Calculated properties

NbW3Mo4 (space group Pmmm, orthorhombic) by DFT (r2SCAN) => ε_2^inter(3 eV) 24, ε_2^inter(5 eV) 23
Sc4GaB3O12 (space group P-1, triclinic) by DFT (r2SCAN) (remark: without LO-TO splitting) => highest phonon wavenumber at q = 0 (without LO–TO splitting) 1964 1/cm
NiPtGa2 (space group C2/m) by DFT (r2SCAN) => partial DOS of Ni 3d states at E_F per eV and Ni atom 0.54, partial DOS of Pt 5d states at E_F per eV and Pt atom 0.31, partial DOS of Ga 4s states at E_F per eV and Ga atom 0.047, partial DOS of Ga 4p states at E_F per eV and Ga atom 0.28
Ca2Zn3Ga5 (space group Ibam, orthorhombic) by DFT (r2SCAN) => CIELAB lightness L* 81, CIELAB red-green coordinate a* 1, CIELAB b* (+ yellow, − blue) 2, chroma in the CIE L*a*b* colour space 2
SrMgSi (space group Pnma), Mg on Sr's site, in the growth that favours it most by r2SCAN with HSE06 band edges => E_form (E_F at midgap) 0.63 eV
HgGaSbTe (space group R3m, rhombohedral) by hybrid DFT (HSE06) => computed electronic band gap 0.23 eV
Co2Ir (space group Cmcm, orthorhombic) by DFT (r2SCAN) => per-atom electron population of the occupied Co(3d) states 7.7, band center ε_3d − E_F of occupied Co states -2.65 eV, per-atom electron population of the occupied Ir(5d) states 8.1, band center ε_5d − E_F of occupied Ir states -3.45 eV
RbIn2AcBr6 (space group R3) by r2SCAN+rVV10 => atomic volume 38.6 Å³ per atom
Pnma GeS(100) on P63/mmc CuAlO2(10-10) by r2SCAN+rVV10 with HSE06 band edges => E_v(GeS) - E_v(CuAlO2) 1.10 eV, E_c(GeS) - E_c(CuAlO2) -0.71 eV
FeSbO4 (iron(III) antimonate) (space group I-4m2, tetragonal) by r2SCAN+U => electric field gradient V_zz at Fe 2.10 ×10²¹ V/m², asymmetry parameter of the electric field gradient at Fe 0.00, electric field gradient V_zz at Sb -12.5 ×10²¹ V/m², asymmetry parameter of the electric field gradient at Sb 0.00, absolute value of the nuclear quadrupole coupling constant of antimony 165 MHz, highest pure quadrupole resonance frequency of antimony 49.4 MHz
BaV2SiO8 (space group C2/m, monoclinic) by DFT (r2SCAN) => modulus of rigidity (G) 39.8 GPa, E 99.5 GPa, Poisson ratio (ν) 0.25, density 3.88 g/cc, hydrostatic bulk modulus 56.4 GPa, universal anisotropic index 1.3
Pt6InSn (space group P4/mmm, tetragonal) by DFT (r2SCAN) => per-atom electron population of the occupied Sn(5s) states 1.4, band center ε_5s − E_F of occupied Sn states -7.87 eV, per-atom electron population of the occupied Sn(5p) states 2.5, band center ε_5p − E_F of occupied Sn states -5.20 eV